Simulation summary

Task: estimate the AMSET without the carriers' screening of phonons (r2SCAN's bands fitted to HSE06's, with spin-orbit coupling) result for monoclinic Cu2GeS3 (space group Cc).
Answer: mobility with 10¹⁹ electrons per cm³ at 600 K by AMSET 128 cm²/(V s)